DFT results

Task: estimate the r²SCAN+D3(BJ) result for the C_Si defect in 1T-silicon ditelluride (1 of 9 replaced).
Answer: cell parameter a 3.768 Å, lattice parameter c 6.656 Å, avg. dopant–NN distance (6 neighbors) 2.937 Å and volume change per atom -1.843 %

Task: estimate the r²SCAN result for the (112) surface of Zr2Al5Si (space group P-4m2).
Answer: work function 4.0 eV

Task: estimate the r²SCAN + spin-orbit coupling result for p-type carriers in BiCa4AsO (space group I4mm, no. 107).
Answer: 900 K Seebeck coefficient when doped to 1e+18 carriers per cubic centimeter 556 μV K⁻¹, 900 K Seebeck coefficient when doped to 1e+19 carriers per cubic centimeter 365 μV K⁻¹, 900 K Seebeck coefficient when doped to 1e+20 carriers per cubic centimeter 187 μV K⁻¹ and 900 K Seebeck coefficient when doped to 1e+21 carriers per cubic centimeter 82 μV K⁻¹

Task: estimate the GGA-PBEsol result for Ba2KAsO5 (space group Immm, no. 71) (remark: doubtful).
Answer: harmonic average of the effective mass of holes over crystal directions 2.221 m_e

Task: estimate the r²SCAN with HSE06 band edges result for PdSb on top of CdS (10-10) (remark: this method failed its lab check).
Answer: Φ_Bn 0.62 eV and Φ_Bp 1.54 eV

Q: What does HSE06 give for GaZnTi2 (space group P4/mmm, no. 123)?
A: The Debye temperature derived from elastic moduli is 388.0 K.

Task: estimate the r²SCAN+U result for Mn2NaKF6 (space group Cm, no. 8).
Answer: energy above the convex hull 19 meV per atom and volumetric mass density 3.44 g/cc

Task: estimate the r²SCAN result for MgHf3N4 (space group Pm-3m).
Answer: volumetric mass density 11.36 g/cc, energy above the convex hull of competing phases -18 meV per atom, crystal binding energy relative to isolated atoms 6.87 eV atom⁻¹ and N(E_F) 0.14 per eV per atom

Task: estimate the r²SCAN+rVV10 result for Mg2GeBi (space group R3m, no. 160).
Answer: orbital-resolved DOS at E_F for Ge 4s (eV⁻¹ per Ge atom) 0.018, orbital-resolved DOS at E_F for Ge 4p (eV⁻¹ per Ge atom) 0.36, orbital-resolved DOS at E_F for Bi 6s (eV⁻¹ per Bi atom) 0.010 and orbital-resolved DOS at E_F for Bi 6p (eV⁻¹ per Bi atom) 0.54

Q: What does r²SCAN+U give for MoHfSr2O6 (space group P21/c, no. 14)?
A: The mean atomic spin moment of molybdenum including its induced spin density is 2 μB.

Task: estimate the Boltzmann equation in PET-MAD, on a structure that the potential relaxed and DFT didn't result for BaCa2WO6 (space group R3) (temperature: 300).
Answer: coherence (tunnelling) conductivity normalised to total κ_L at 300 K (BTE, MLIP force constants) 12.17 %, relative contribution of four-phonon processes to the scattering of heat-carrying modes at 300 K, from the Boltzmann transport equation with a machine-learned potential 6.2 %, Λ_50 at 300 K (phonon BTE, MLIP) 27.8 nm, phonon thermal conductivity along a at 300 K from the BTE with MLIP force constants 3.10 W/(m K), lattice thermal conductivity κ_b at 300 K from BTE calculations with an ML potential 3.10 W/(m K) and lattice thermal conductivity κ_L in the c direction at 300 K from the phonon BTE with a machine learning interatomic potential 2.56 W/(m K)

Q: What does r²SCAN give for Sr4Pt (space group Pm-3m)?
A: The ΔE_f is -0.4 eV atom⁻¹.